V2Sn3S6Se4 in P3m1 (+3% uniaxial strain along [11-20]) was studied in r2SCAN+D3(BJ), where its lattice parameter a equals 3.594 Å, its unit-cell edge length c equals 29.50 Å, its theoretical density equals 4.768 g/cc, its average distance from each atom to its closest neighbor equals 2.483 Å, its shortest Se–X distance (X in the first shell) equals 2.542 Å and its maximum first-shell bond length around selenium equals 2.668 Å.